First-principles data

CrLa2O6(2 0 -1) [C2/c, #15], outermost layer 2 O, subsurface O | r²SCAN | ESS − EV (filled surface states) 0.27 eV | directionally averaged tensile surface stress 1.8 N/m
AgBaFTe(1 0 1) [P4/nmm, #129], outermost layer Te, subsurface AgF | r2SCAN+rVV10 | ESS − EV (filled surface states) 0.48 eV | directionally averaged tensile surface stress 0.3 N/m
FSbSrZn(1 0 2) [P4/nmm, #129], outermost layer ZnF, subsurface Sb | r²SCAN | ESS − EV (filled surface states) 0.24 eV | directionally averaged tensile surface stress 0.8 N/m
Cs2O4W(1 0 1) [Pnma, #62], outermost layer O, subsurface O | r²SCAN | ESS − EV (filled surface states) 0.63 eV | unoccupied surface-state position below the conduction band edge 0.16 eV | directionally averaged tensile surface stress 0.0 N/m
C4H6Mn2O6(1 0 -2) [P21/c, #14], outermost layer H, subsurface O | r2SCAN+U+rVV10 | ESS − EV (filled surface states) 0.32 eV | directionally averaged tensile surface stress 0.1 N/m
aeschynite-type CaO6Ta2(1 0 0), outermost layer 2 O, subsurface Ca | r²SCAN | ESS − EV (filled surface states) 0.81 eV | directionally averaged tensile surface stress -1.7 N/m
In2Ge2O7 [Fd-3m], (110) surface, ending in half a plane of O over half a plane of InGe, half a plane of O and InGeO3 | r²SCAN | ESS − EV (filled surface states) 0.33 eV | directionally averaged tensile surface stress 3.4 N/m